Simulation summary

I-42d AgInS2(101) on I-42d ZnSiAs2(101), fit 2 by r²SCAN+rVV10 with dielectric-dependent hybrid r²SCAN band edges (remark: this method missed its lab check) => valence band offset ΔE_v (positive if lower in the substrate) -0.51 eV, conduction band offset ΔE_c (positive if lower in the substrate) -0.53 eV
Fm-3m LiCl(100) on Fm-3m SrSe(100) by r²SCAN+rVV10 with HSE06 band edges => valence band offset ΔE_v (positive if lower in the substrate) -3.13 eV, conduction band offset ΔE_c (positive if lower in the substrate) 1.82 eV
P-4m2 InGaSb2 (112) [zincblende (110)]/Pmmm KAuO2 (010) stack by r²SCAN+rVV10 with HSE06 band edges => valence band offset ΔE_v (positive if lower in the substrate) 0.851 eV, conduction band offset ΔE_c (positive if lower in the substrate) -1.94 eV
P3121 Te(10-10) on P63/mmc MoTe2(0001) by r²SCAN+rVV10 with HSE06 band edges => valence band offset ΔE_v (positive if lower in the substrate) 0.471 eV, conduction band offset ΔE_c (positive if lower in the substrate) -0.326 eV
Fm-3m MnS (100)/Pnma Rb2ZnCl4 (001) stack by r²SCAN+rVV10 with HSE06 band edges => valence band offset ΔE_v (positive if lower in the substrate) 2.88 eV, conduction band offset ΔE_c (positive if lower in the substrate) -0.27 eV
I-42d CuInSe2 (110)/I-42d ZnSnP2 (110) stack by r²SCAN+rVV10 (remark: not checked against measurements) => valence band offset ΔE_v (positive if lower in the substrate) 0.33 eV, conduction band offset ΔE_c (positive if lower in the substrate) -0.95 eV
Pnma Ca2GeO4 (010)/I-42d CuGaS2 (101) stack by r²SCAN+rVV10 with HSE06 band edges => valence band offset ΔE_v (positive if lower in the substrate) -3.12 eV, conduction band offset ΔE_c (positive if lower in the substrate) 0.145 eV
Pa-3 RuTe2(111) on I4122 CdAs2(100) by r²SCAN+rVV10 with HSE06 band edges => valence band offset ΔE_v (positive if lower in the substrate) -0.195 eV, conduction band offset ΔE_c (positive if lower in the substrate) -0.404 eV
F-43m GaAs(100) on R-3m CuAlO2(01-12), fit 2 by r²SCAN+rVV10 with HSE06 band edges => valence band offset ΔE_v (positive if lower in the substrate) 1.62 eV, conduction band offset ΔE_c (positive if lower in the substrate) -0.568 eV
F-43m InAs(110) on Pbcn CaB2O4(001) by r²SCAN+rVV10 with HSE06 band edges => valence band offset ΔE_v (positive if lower in the substrate) 3.10 eV, conduction band offset ΔE_c (positive if lower in the substrate) -3.83 eV
R-3 ZnPtF6 (01-12)/F-43m SiC (110) stack by r²SCAN+rVV10 with HSE06 band edges => valence band offset ΔE_v (positive if lower in the substrate) -1.48 eV, conduction band offset ΔE_c (positive if lower in the substrate) 0.566 eV
I41/amd ZrSiO4(100) on Cmc21 Ag2GeS3(010) by r²SCAN+rVV10 with HSE06 band edges => valence band offset ΔE_v (positive if lower in the substrate) -3.38 eV, conduction band offset ΔE_c (positive if lower in the substrate) 1.49 eV
Pnma LaFeO3(100) on F-43m CdTe(110) by r²SCAN+rVV10 with HSE06 band edges => valence band offset ΔE_v (positive if lower in the substrate) -1.60 eV, conduction band offset ΔE_c (positive if lower in the substrate) 0.77 eV
I4/mmm Ca4P2O (001)/I4/mmm Sr4P2O (001) stack by r²SCAN+rVV10 with HSE06 band edges => valence band offset ΔE_v (positive if lower in the substrate) 0.397 eV, conduction band offset ΔE_c (positive if lower in the substrate) 0.528 eV
P-4m2 InGaP2 (100) [zincblende (110)]/F-43m CuBr (110) stack by HSE06 (remark: not checked against measurements) => valence band offset ΔE_v (positive if lower in the substrate) 0.11 eV, conduction band offset ΔE_c (positive if lower in the substrate) -0.27 eV
F-43m ScAuSn(110) on P-4m2 Ga2AsP(100) [zincblende (110)] by r²SCAN+rVV10 with HSE06 band edges => valence band offset ΔE_v (positive if lower in the substrate) 0.961 eV, conduction band offset ΔE_c (positive if lower in the substrate) -0.643 eV
P63/mmc Li3P (0001)/C2/c YNbO4 (010) stack by r²SCAN+rVV10 with HSE06 band edges => valence band offset ΔE_v (positive if lower in the substrate) 4.39 eV, conduction band offset ΔE_c (positive if lower in the substrate) 0.487 eV
Fm-3m SrF2(110) on Pbam PbZrO3(001) by r²SCAN+rVV10 with HSE06 band edges => valence band offset ΔE_v (positive if lower in the substrate) -4.18 eV, conduction band offset ΔE_c (positive if lower in the substrate) 1.36 eV
Fm-3m NaBr (110)/Immm RbO (011) stack, coincidence cell 3 by r²SCAN+rVV10 with HSE06 band edges => valence band offset ΔE_v (positive if lower in the substrate) -3.62 eV, conduction band offset ΔE_c (positive if lower in the substrate) -1.78 eV
P3121 Se (10-10)/C2/m MnPS3 (001) stack by r²SCAN+rVV10 with HSE06 band edges => valence band offset ΔE_v (positive if lower in the substrate) 1.29 eV, conduction band offset ΔE_c (positive if lower in the substrate) -0.120 eV
P-4m2 AlGaAs2 (112) [zincblende (110)]/Fd-3m Ge (110) stack, coincidence cell 2 by HSE06 (remark: not checked against measurements) => valence band offset ΔE_v (positive if lower in the substrate) -0.87 eV, conduction band offset ΔE_c (positive if lower in the substrate) 0.19 eV
P21/m ZrS3 (001)/I41/amd ZrSiO4 (110) stack by r²SCAN+rVV10 with HSE06 band edges => valence band offset ΔE_v (positive if lower in the substrate) 2.58 eV, conduction band offset ΔE_c (positive if lower in the substrate) -1.94 eV
Fm-3m KBr (110)/Fm-3m BaO (100) stack by r²SCAN+rVV10 with HSE06 band edges => valence band offset ΔE_v (positive if lower in the substrate) -1.85 eV, conduction band offset ΔE_c (positive if lower in the substrate) 0.439 eV
I41/a CaMoO4 (001)/C2/c BiVO4 (010) stack by r²SCAN+rVV10 with HSE06 band edges => valence band offset ΔE_v (positive if lower in the substrate) -1.21 eV, conduction band offset ΔE_c (positive if lower in the substrate) 0.475 eV